DFT results

crystal  symmetry  theory  total spin moment per formula unit [μB]
Sr3Sc2IrO9  P-3m1  r2SCAN  0.00
Fe2Co  P-3m1  LDA  6.55